Computed values

At the LDA level, CrBiS2 [C2/m] shows a total spin moment of 0.00 μB per formula unit.

At the r²SCAN level, Al2GeTe [I-42d, no. 122] shows a total magnetic moment of 0.00 μB per formula unit.

At the r²SCAN level, Co2Pd2Ni3 [R3m, no. 160] (remark: another spin order may be lower) shows a total magnetic moment of 6.53 μB per formula unit.

At the r²SCAN level, LaNi2Zn2 [I4/mmm, no. 139] shows a total spin moment of 0.00 μB/formula unit.

At the r²SCAN level, BeSiSb2 [I-42d, no. 122] shows a net magnetic moment of 0.00 μB per formula unit.

According to r²SCAN+rVV10, Cu4AuPO4 [I4/m, no. 87] has a net magnetic moment of 0.00 μB/formula unit.

According to r²SCAN, TiTaO4 [Cmmm, no. 65] has a total spin moment per formula unit of 0.88 μB.

At the r²SCAN level, AcWO4Cl [P2_1/c, no. 14] shows a net moment of 0.00 μB/formula unit.

At the r²SCAN level, Ir2GaGe3 [Cm] shows a net moment per formula unit of 0.00 μB.

According to r²SCAN, Ba3Fe2WO9 [P63mc] has a total magnetic moment per formula unit of 0.00 μ_B.

According to r²SCAN+rVV10, Rb2EuCl4 [I4/mmm, no. 139] has a net magnetic moment of 7.0 μB/formula unit.

According to r²SCAN+U, Lu2VO5 [C2/c, no. 15] (remark: the magnetic order is undecided) has a magnetic moment per formula unit of 1.00 μB.

At the r²SCAN level, Ti3Ag2Al4 [I4/mmm, no. 139] shows a net magnetic moment of 0.00 μB per formula unit.

At the r²SCAN+U+rVV10 level, TlFeO2Br2 [Pmm2, no. 25] shows a M_tot of 0.00 μB per formula unit.

At the r²SCAN level, Sc2Hf3CN4 [Cmcm, no. 63] shows a total magnetic moment of 0.00 μB per formula unit.

At the r²SCAN level, LuOsIrB2 [Fdd2, no. 43] shows a magnetic moment of 0.00 μB per formula unit.

According to r²SCAN, Li4TaFe3O8 [P2, no. 3] (remark: another spin order may be lower) has a total magnetic moment of 4.99 μB per formula unit.

At the r²SCAN+D4 level, Pt5Te6 [R-3m, no. 166] shows a magnetic moment of 0.00 μB per formula unit.

According to r²SCAN, NaAgCoO2 [C2/m, no. 12] has a magnetic moment per formula unit of 0.00 μB.

According to r²SCAN+U, Rb4Mn3F10 [I4/mmm, no. 139] has a total magnetic moment per formula unit of 0.00 μ_B.

At the r²SCAN+rVV10 level, Na7AgPd4Te8 [Cm, no. 8] shows a total magnetic moment of 0.00 μB/formula unit.

According to r²SCAN, InRuO3 [Pnma, no. 62] has a magnetic moment per formula unit of 1.0 μB.

At the r²SCAN level, Co3Sn5Ge [C2/m, no. 12] shows a total magnetic moment of 1.90 μB/formula unit.

At the PBEsol level, Ba3SrCo2O9 [P-3m1, no. 164] (remark: another spin order may be lower) shows a total spin moment of 4.00 μB per formula unit.